First-principles data

compound  symmetry  theory  result
ScZrZn3  Cmcm  r2SCAN  field gradient Vzz (Sc) -1.54 ×10²¹ V/m²; field gradient's asymmetry (Sc) 0.87; quadrupole coupling size (Sc) 8.21 MHz; highest NQR line (Sc) 1.62 MHz; field gradient Vzz (Zr) -10.8 ×10²¹ V/m²; field gradient's asymmetry (Zr) 0.10
La6As3SeS2  C2/m  r2SCAN+rVV10  field gradient Vzz (Se) -1.73 ×10²¹ V/m²; field gradient's asymmetry (Se) 0.41; field gradient Vzz (S) -0.70 ×10²¹ V/m²; field gradient's asymmetry (S) 0.12; quadrupole coupling size (S) 1.18 MHz; highest NQR line (S) 0.589 MHz
Cs4 Hg1 P2 S8  P-1, no. 2  r2SCAN+rVV10  field gradient Vzz (P) 4.05 ×10²¹ V/m²; field gradient's asymmetry (P) 0.12
Br5 I1 Rb2 Tc1  I4mm, no. 107  r2SCAN+rVV10  field gradient Vzz (Rb) -0.58 ×10²¹ V/m²; field gradient's asymmetry (Rb) 0.28; quadrupole coupling size (Rb) 1.87 MHz; highest NQR line (Rb) 0.949 MHz; field gradient Vzz (Tc) 0.69 ×10²¹ V/m²; field gradient's asymmetry (Tc) 0.00